Calculated properties

DFT-HSE06 gives the (0001) surface of Mn2TiS6 in P-3m1 (ending in S over Mn, S and S, from the bulk band edges) a surface ionization potential (IP) of 6.03 eV.
r2SCAN+rVV10 gives Ba2 Sb1 Se3 in Immm a Sb NQCC (absolute value) of 341 MHz and a highest ν_NQR(Sb) of 98.6 MHz.
DFT-r2SCAN predicts that Cu1 Hf2 Zn1 in Fm-3m has a volume per atom of 17.3 Å³/atom.
r2SCAN+rVV10 gives Cs2TeI6 in Fm-3m a volume per atom of 44.3 Å³/atom.